- TbNi2P2 [No. 139]: DFT-r2SCAN mean Bader atomic volume of terbium 15.1 Å3, mean Bader atomic volume of nickel 11.3 Å3, mean Bader atomic volume of phosphorus 16.0 Å3